First-principles data

Li$_2$PbBeO$_4$ (I$\bar{4}$, no. 82)
functional: hybrid DFT (HSE06)
theoretical bandgap: 3.1 eV

Cs2RbBr3 (P-3m1)
functional: mBEEF
theoretical bandgap: 5.1 eV

C14H26Cl4Hg2N2O4P2S2 (P-1)
functional: hybrid DFT (HSE06)
theoretical bandgap: 3.3 eV

SrCu4Au3O12 (Im-3)
functional: hybrid DFT (HSE06)
theoretical bandgap: 0.0 eV

CsLiPuBr5 (C2/c)
functional: hybrid DFT (HSE06)
theoretical bandgap: 3.3 eV

Ag$_2$Bi$_2$O$_2$SSe (P4mm, no. 99)
functional: hybrid DFT (HSE06)
theoretical bandgap: 1.2 eV

BaMg4GeSi2 (P4/mmm)
functional: hybrid DFT (HSE06)
theoretical bandgap: 0.0 eV

BaH8Na2Pt (No. 164)
functional: hybrid DFT (HSE06)
theoretical bandgap: 2.1 eV

Bi$_2$CdS$_4$ (C2/m, no. 12)
functional: vdW-DF2
theoretical bandgap: 1.4 eV

Cs$_6$HCl$_3$F$_2$ (C2/m, no. 12)
functional: hybrid DFT (HSE06)
theoretical bandgap: 4.7 eV

Ba$_2$CuZrN$_3$ (P4mm, no. 99)
functional: DFT (r2SCAN)
theoretical bandgap: 0.3 eV

SrRh(PO$_4$)$_2$ (C2/m, no. 12)
functional: hybrid DFT (HSE06)
theoretical bandgap: 1.6 eV